Calculated properties

rhombohedral Co2Ra2CsF9 (#160) | r2SCAN+U | volume 16 Å³ per atom
cubic InRuLa4 (#216) | r2SCAN | mean Bader charge (La) 0.80 e | mean Bader charge (Ru) -1.94 e | mean Bader charge (In) -1.20 e